First-principles data

Zr3Ge(110)/hexagonal MoS2(0001) by r²SCAN+rVV10 → d_min (film–substrate) 2.45 Å, interfacial dipole -1.14 eV
Nb3Au(100)/cubic C(100) by r²SCAN+rVV10 → d_min (film–substrate) 2.36 Å, interfacial dipole -1.38 eV
YIr2(110)/Ba2TiO4(10-1) by r²SCAN+rVV10 → d_min (film–substrate) 2.09 Å, interfacial dipole 2.05 eV
P4/mmm TiAlN2(001) [rock salt (100)] on P42/mnm SnO2(110) by r²SCAN+rVV10 → d_min (film–substrate) 1.88 Å, interfacial dipole -3.87 eV
Li(110)/monoclinic ZrO2(110) by r²SCAN+rVV10 → d_min (film–substrate) 1.83 Å, interfacial dipole 1.21 eV
PtSe2(0001)/CaTe(100) by r²SCAN+rVV10 → d_min (film–substrate) 3.43 Å, interfacial dipole 0.479 eV
Nb(110)/As2Te3(201) by r²SCAN+rVV10 → d_min (film–substrate) 2.53 Å, interfacial dipole 0.17 eV
NiSi(001)/trigonal GeO2(10-10) by r²SCAN+rVV10 → d_min (film–substrate) 1.63 Å